At the r²SCAN level, CaC2O2N2 in R3c shows a no of 1.869 and a nc of 1.563.

At the r2SCAN shifted to the HSE06 gap level, gallium tantalate in No. 12 shows a long-wavelength index of refraction of 1.94, an electronic dielectric constant of 3.76, an index of refraction at 589 nm of 1.97, an optical anisotropy Δn in the long-wavelength limit of 0.059, a birefringence value (Δn) at λ = 589 nm of 0.063 and a νd of 41.

At the r²SCAN level, W3MoRu2 in Cmmm shows a crystallographic density Dx of 15.50 g cm⁻³, an average nearest-neighbor distance ⟨dNN⟩ of 2.648 angstrom, a unit cell dimension a of 4.404 angstrom, a b lattice parameter of 13.46 angstrom, a unit-cell edge length c of 3.070 angstrom and a mean first-shell distance at the W site of 2.777 angstrom.

At the r²SCAN level, Ti2VIn in No. 123 shows a perceptual lightness L* of 77, an a* of -3, a CIE b* of -1 and a C* value in CIELAB color space of 3.

According to r²SCAN, Li2Pr2Ge3 in No. 63 has an elastic stiffness C44 of 40.6 GPa, an elastic stiffness C55 of 66.0 GPa and an elastic stiffness C66 of 53.7 GPa.

At the r²SCAN level, NbCoRuSn in No. 216 shows a distance to the convex hull of 30 meV/atom, an atomisation energy per atom of 5.45 eV/atom, a crystallographic density Dx of 9.93 g cm⁻³ and a formation energy per atom including spin-orbit coupling of -0.266 eV/atom.

At the r²SCAN level, strontium lutetium oxide in No. 63 (300 K) shows a third- to second-order force ratio F3/F2 in percent at classical thermal displacements of 15, a four-phonon percentage of the total scattering rate of heat-carrying phonons of 8 and a percent of lattice heat conduction due to interband phonon tunneling of 4.

According to r2SCAN+rVV10, Hf6AlP2 in No. 58 has a net spin moment of 0.00 μ_B/atom.

According to r²SCAN, MgZn2-type YRu2 has a shear modulus of 40.3 GPa, a Young's modulus of 112 GPa, a Poisson's coefficient ν of 0.39, a crystallographic density Dx of 9.14 g cm⁻³, a bulk modulus −V(∂P/∂V) of 176 GPa and a universal anisotropy factor AU of 0.27.

At the mTASK level, calcium thioaluminate in No. 97 shows an electron effective mass of 0.66 m_e.

According to r²SCAN, Hf4C2BiAs in No. 187 has a density of states at the Fermi level with spin-orbit coupling of 0.41 per eV per atom.

At the r2SCAN and r2SCAN+rVV10 level, CsHgBr3 in P3121 (remark: signs depend on the cell's orientation) shows a Pockels coefficient r11 of -3.01 pm/V and a Pockels coefficient r41 of -1.19 pm/V.